DFT results

Task: estimate the r2SCAN result for FeAgS2 (space group Pna21, #33).
Answer: total spin moment 0.00 μB per formula unit

Q: What does r2SCAN0 give for spinel Co3O4 (remark: in its own antiferromagnetic order)?
A: The total spin moment is 0.00 μB per formula unit.

Q: What does r2SCAN+rVV10 give for pyrite-type PdAs2?
A: The total spin moment is 0.00 μB per formula unit.

Q: What does AM05 give for Hf3Ta2CrN6 (space group P3m1) (remark: another spin order may be lower)?
A: The total spin moment is 2.07 μB per formula unit.

Q: What does PBEsol give for Fe3YBa2O8 (space group P4/mmm, #123) (remark: other calculations of this phase find no net moment)?
A: The total spin moment is 10.59 μB per formula unit.

Task: estimate the r2SCAN result for MgIn2SiP4 (space group I-42m).
Answer: total spin moment 0.00 μB per formula unit

Q: What does r2SCAN+rVV10 give for SnSc2Se5 (space group P-1, #2)?
A: The total spin moment is 0.00 μB per formula unit.

Task: estimate the r2SCAN+rVV10 result for Ga2CuLiTe4 (space group I-4, #82).
Answer: total spin moment 0.00 μB per formula unit

Q: What does LDA give for tetragonal RuSrO3 (space group I4/mcm, #140)?
A: The total spin moment is 1.05 μB per formula unit.

Q: What does PBE give for VNa2KO4 (space group Pmn21, #31)?
A: The total spin moment is 0.00 μB per formula unit.

Q: What does r2SCAN give for PtPdFe (space group P4/mmm, #123)?
A: The total spin moment is 4.03 μB per formula unit.

Task: estimate the r2SCAN result for GaTi2Si3 (space group Amm2, #38).
Answer: total spin moment 0.00 μB per formula unit

Q: What does r2SCAN give for K3In3Ge12Si8 (space group Pm-3n)?
A: The total spin moment is 0.00 μB per formula unit.

Q: What does r2SCAN give for TaGdNaKO5 (space group P4/nmm, #129)?
A: The total spin moment is 7.00 μB per formula unit.

Q: What does r2SCAN give for BaAgSeF (space group P4/nmm)?
A: The total spin moment is 0.00 μB per formula unit.

Task: estimate the r2SCAN result for NiAcO3 (space group Pm-3m, #221).
Answer: total spin moment 1.0 μB per formula unit

Task: estimate the r2SCAN+rVV10 result for AlCd2AgS4 (space group Pmn21, #31).
Answer: total spin moment 0.00 μB per formula unit

Task: estimate the r2SCAN+U result for Fe2CaSrO5 (space group Pna21, #33).
Answer: total spin moment 0.00 μB per formula unit

Task: estimate the r2SCAN result for Co3SmB2 (space group P6/mmm, #191) (remark: other calculations of this phase find no net moment).
Answer: total spin moment 6.20 μB per formula unit

Task: estimate the r2SCAN result for InZnLi (space group Pnma, #62).
Answer: total spin moment 0.00 μB per formula unit

Task: estimate the r2SCAN result for Tl2MgNiAl10F36 (space group P-1) (remark: the magnetic order is undecided).
Answer: total spin moment 2.0 μB per formula unit

Q: What does r2SCAN give for InLiSe2 (space group I41/amd, #141)?
A: The total spin moment is 0.00 μB per formula unit.

Task: estimate the r2SCAN+U+rVV10 result for monoclinic CrCl3.
Answer: total spin moment 3.0 μB per formula unit

Q: What does r2SCAN give for WMgO4 (space group Cmcm, #63)?
A: The total spin moment is 0.00 μB per formula unit.

Q: What does LDA (VWN) give for Cu4Ti3 (space group I4/mmm, #139) (remark: doubtful: the smearing may have much effect on the result)?
A: The total spin moment is 0.00 μB per formula unit.

Q: What does vdW-DF-cx give for Ni2Pt2Co3Mn (space group P-4m2, #115) (remark: another spin order may be lower)?
A: The total spin moment is 10.19 μB per formula unit.

Task: estimate the r2SCAN+rVV10 result for TeO2 (space group Pnma, #62).
Answer: total spin moment 0.00 μB per formula unit

Task: estimate the PBEsol result for FeZr3 (space group Cmcm, #63).
Answer: total spin moment 0.00 μB per formula unit

Q: What does r2SCAN give for LaPdGe2 (space group Cmcm)?
A: The total spin moment is 0.00 μB per formula unit.

Task: estimate the vdW-DF2 result for CrRbTeO6 (space group P312, #149) (remark: other calculations of this phase find no net moment).
Answer: total spin moment 1.00 μB per formula unit

Task: estimate the r2SCAN result for Pt2TiSi (space group P63/mmc).
Answer: total spin moment 0.00 μB per formula unit

Q: What does r2SCAN give for VU2N4 (space group I4/mmm, #139)?
A: The total spin moment is 0.96 μB per formula unit.